* tetragonal SnMgAg2Se4 (#82), free holes: r2SCAN + spin-orbit coupling (remark: The undoped crystal's own electrons and holes change the coefficient by 10 μV/K or more up to 10¹⁹ per cm³ at 900 K, and the second set's often at heavier doping and lower temperature too. Those values hang on the gap, and on giving electrons and holes the same relaxation time. r2SCAN usually makes a gap too narrow. HSE06 gives these bands a gap of 1.27 eV) thermopower S with 1e+18 carriers/cm³ at 300 K 471 uV/K, thermopower S with 1e+19 carriers/cm³ at 300 K 284 uV/K, thermopower S with 1e+20 carriers/cm³ at 300 K 144 uV/K, thermopower S with 1e+21 carriers/cm³ at 300 K 64 uV/K
* rhombohedral W3Sc2Ba6O18 (#166), mobile electrons: r2SCAN + spin-orbit coupling thermopower S with 1e+18 carriers/cm³ at 300 K -718 uV/K, thermopower S with 1e+19 carriers/cm³ at 300 K -520 uV/K, thermopower S with 1e+20 carriers/cm³ at 300 K -326 uV/K, thermopower S with 1e+21 carriers/cm³ at 300 K -135 uV/K
* zircon-type yttrium phosphate, mobile electrons: HSE06 + spin-orbit coupling thermopower S with 1e+18 carriers/cm³ at 300 K -677 uV/K, thermopower S with 1e+19 carriers/cm³ at 300 K -479 uV/K, thermopower S with 1e+20 carriers/cm³ at 300 K -284 uV/K, thermopower S with 1e+21 carriers/cm³ at 300 K -111 uV/K
* triclinic TiLi2Cs2O4 (#2), free holes: HSE06 + spin-orbit coupling (remark: The holes are so heavy that they may hop rather than move in bands, which the calculation assumes) thermopower S with 1e+18 carriers/cm³ at 300 K 718 uV/K, thermopower S with 1e+19 carriers/cm³ at 300 K 520 uV/K, thermopower S with 1e+20 carriers/cm³ at 300 K 321 uV/K, thermopower S with 1e+21 carriers/cm³ at 300 K 123 uV/K
* tetragonal TiZnBaSe4 (#125), free holes: HSE06 + spin-orbit coupling thermopower S with 1e+18 carriers/cm³ at 300 K 544 uV/K, thermopower S with 1e+19 carriers/cm³ at 300 K 347 uV/K, thermopower S with 1e+20 carriers/cm³ at 300 K 163 uV/K, thermopower S with 1e+21 carriers/cm³ at 300 K 45 uV/K
* monoclinic V2HfSrO8 (#12), free holes: HSE06 + spin-orbit coupling thermopower S with 1e+18 carriers/cm³ at 300 K 629 uV/K, thermopower S with 1e+19 carriers/cm³ at 300 K 432 uV/K, thermopower S with 1e+20 carriers/cm³ at 300 K 239 uV/K, thermopower S with 1e+21 carriers/cm³ at 300 K 92 uV/K
* tetragonal RuNiTi2Sb2 (#122), free holes: HSE06 + spin-orbit coupling thermopower S with 1e+18 carriers/cm³ at 300 K 542 uV/K, thermopower S with 1e+19 carriers/cm³ at 300 K 351 uV/K, thermopower S with 1e+20 carriers/cm³ at 300 K 191 uV/K, thermopower S with 1e+21 carriers/cm³ at 300 K 76 uV/K
* monoclinic Sn2OF5 (#12), mobile electrons: r2SCAN + spin-orbit coupling thermopower S with 1e+18 carriers/cm³ at 300 K -405 uV/K, thermopower S with 1e+19 carriers/cm³ at 300 K -214 uV/K, thermopower S with 1e+20 carriers/cm³ at 300 K -70 uV/K
* cubic HfOS (hafnium oxysulfide) (#198), free holes: r2SCAN + spin-orbit coupling thermopower S with 1e+18 carriers/cm³ at 300 K 548 uV/K, thermopower S with 1e+19 carriers/cm³ at 300 K 352 uV/K, thermopower S with 1e+20 carriers/cm³ at 300 K 168 uV/K, thermopower S with 1e+21 carriers/cm³ at 300 K 59 uV/K
* tetragonal Rb3Nb(O2)4 (rubidium tetraperoxoniobate) (#121), free holes: r2SCAN + spin-orbit coupling (remark: The holes are so heavy that they may hop rather than move in bands, which the calculation assumes) thermopower S with 1e+18 carriers/cm³ at 300 K 747 uV/K, thermopower S with 1e+19 carriers/cm³ at 300 K 548 uV/K, thermopower S with 1e+20 carriers/cm³ at 300 K 350 uV/K, thermopower S with 1e+21 carriers/cm³ at 300 K 153 uV/K
* Ge3N4 (P31c), holes: r2SCAN + spin-orbit coupling thermopower S with 1e+18 carriers/cm³ at 300 K 663 uV/K, thermopower S with 1e+19 carriers/cm³ at 300 K 465 uV/K, thermopower S with 1e+20 carriers/cm³ at 300 K 265 uV/K, thermopower S with 1e+21 carriers/cm³ at 300 K 53 uV/K
* rhombohedral SmNaTe2 (#166), free holes: HSE thermopower S with 1e+18 carriers/cm³ at 300 K 496 uV/K, thermopower S with 1e+19 carriers/cm³ at 300 K 302 uV/K, thermopower S with 1e+20 carriers/cm³ at 300 K 141 uV/K, thermopower S with 1e+21 carriers/cm³ at 300 K 50 uV/K
* rock-salt erbium bismuthide, free holes: HSE thermopower S with 1e+18 carriers/cm³ at 300 K -5 uV/K, thermopower S with 1e+19 carriers/cm³ at 300 K -5 uV/K, thermopower S with 1e+20 carriers/cm³ at 300 K -5 uV/K, thermopower S with 1e+21 carriers/cm³ at 300 K 5 uV/K
* PdF2-type magnesium fluoride, mobile electrons: r2SCAN + spin-orbit coupling thermopower S with 1e+18 carriers/cm³ at 300 K -408 uV/K, thermopower S with 1e+19 carriers/cm³ at 300 K -217 uV/K, thermopower S with 1e+20 carriers/cm³ at 300 K -70 uV/K
* triclinic WCaSrBaO6 (#2), free holes: r2SCAN + spin-orbit coupling (remark: The holes are so heavy that they may hop rather than move in bands, which the calculation assumes) thermopower S with 1e+18 carriers/cm³ at 300 K 810 uV/K, thermopower S with 1e+19 carriers/cm³ at 300 K 612 uV/K, thermopower S with 1e+20 carriers/cm³ at 300 K 413 uV/K, thermopower S with 1e+21 carriers/cm³ at 300 K 216 uV/K
* monoclinic KAsOF4 (#14), free holes: r2SCAN + spin-orbit coupling (remark: The holes are so heavy that they may hop rather than move in bands, which the calculation assumes) thermopower S with 1e+18 carriers/cm³ at 300 K 761 uV/K, thermopower S with 1e+19 carriers/cm³ at 300 K 563 uV/K, thermopower S with 1e+20 carriers/cm³ at 300 K 364 uV/K, thermopower S with 1e+21 carriers/cm³ at 300 K 165 uV/K